Simulation summary

compound  symmetry  method  remark  result
HfZrOsPdSb2  R3m  PBEsol  -  magnetic moment 0.00 μB/formula unit
La4Mn3O12  P-1  r2SCAN  -  M_tot per f.u. 0.00 Bohr magnetons
Mg3VO4  Cmmm  PBEsol  not the ground state  magnetic moment 2.99 μB/formula unit
TlCu3O2  R-3m  r2SCAN+rVV10  -  net moment per formula unit 0.00 μB
Ca3ScPd4  P4/mmm  r2SCAN  -  M_tot per f.u. 0.00 Bohr magnetons
GaCrSe2  R-3m  r2SCAN  the magnetic order is undecided  total magnetic moment per formula unit 3.09 μB
TaWSi  Pnma  PBE  -  magnetic moment 0.00 μB/formula unit
Hf4NiAs  I422  r2SCAN  -  total magnetic moment 0.00 μB per formula unit
Co5RhNi5  P1  PBEsol  doubtful; another spin order may be lower  total spin moment 12.27 μB per formula unit
Ru3Ir2Co2  R-3m  LDA  another spin order may be lower  total spin moment 2.66 μB per formula unit
Fe3Cr3W8N16  R-3m  r2SCAN  -  M_tot per f.u. 9.79 Bohr magnetons
SrLaHg2As3  P21/m  r2SCAN+rVV10  -  total magnetic moment 0.00 μB per formula unit
Ba8V15TcO40(SeO3)8  Pm  r2SCAN  the magnetic order is undecided  M_tot per f.u. 2.00 Bohr magnetons
CaRuPb2O6  R-3  r2SCAN  -  net moment per formula unit 2.0 μB
W6Ni16Be7  Fm-3m  r2SCAN  -  magnetic moment 0.00 μB/formula unit
CsAgS  Cmcm  r2SCAN+rVV10  -  total spin moment per formula unit 0.00 μB
AgGaAl  P3m1  r2SCAN  -  total magnetic moment 0.00 μB/formula unit
RbNaPtSe2  Cmc21  r2SCAN+rVV10  -  M_tot per f.u. 0.00 Bohr magnetons
TaMnB  Cmcm  r2SCAN  -  M_tot per f.u. 0.00 Bohr magnetons
Ag2TiCrS4  P2/m  mBEEF  another spin order may be lower  total magnetic moment 4.0 μB per formula unit
Cs2PdTe2  Immm  PBEsol  -  magnetic moment 0.00 μB per formula unit
CsKBe2O3  Cm  r2SCAN+rVV10  -  M_tot per f.u. 0.00 Bohr magnetons
Na2SnSiS4  I-42m  r2SCAN  -  total magnetic moment per formula unit 0.00 μB
Fe2IrPt  Cmmm  r2SCAN  -  magnetic moment per formula unit 0.00 μB